Au5 V3 (Amm2) / DFT (r2SCAN) (remark: another spin order may be lower) / net magnetic moment 6.98 μB/formula unit
silver titanyl phosphate (Pna21) / hybrid DFT (HSE06) / net magnetisation per formula unit 0.00 μ_B